DFT results

Crystal & Space group & System & Functional & Lowest optical phonon at the zone centre (negative if imaginary) [cm⁻¹] \\
\hline
PdS$_{2}$Cl$_{6}$ & #2 & at 2 GPa & HSE06+D3 & 58.83 \\
SnSiC & #164 & using the GeSiC cell parameters & HSE12s & 31.53 \\